Calculated properties

- GaP, hydrogen-silicon pair (H_i–Si_Ga): HSE binding energy (positive if they attract) (Si_Ga(+1) + H_i(+1) → Si_Ga–H_i(+2)) -0.31 eV, binding energy (positive if they attract) (Si_Ga(+1) + H_i(-1) → Si_Ga–H_i(0)) 1.11 eV
- Sc9Te2 in #36: r²SCAN net moment 0.0 μB per atom